Computed values

[PET-OMat-S (machine-learned potential)] CaCo2Pb2 (#139): lowest zone-centre optic mode frequency (negative when imaginary) = 26.36 cm-1
[WC] CuO (#131), -1.6% uniaxial strain along [100]: lowest zone-centre optic mode frequency (negative when imaginary) = 164.8 cm-1
[r2SCAN+D4] BaCaOS (P63mc): lowest zone-centre optic mode frequency (negative when imaginary) = 50.56 cm-1, mean clamped-ion dielectric constant = 3.682, zero-frequency electronic refractive index (directional average) = 1.919, signed birefringence (nε − nω) = -0.009
[DFT (PBEsol)] LuFCl2 (#15), at 16 GPa: lowest zone-centre optic mode frequency (negative when imaginary) = 101.4 cm-1, mean clamped-ion dielectric constant = 4.032, zero-frequency electronic refractive index (directional average) = 2.008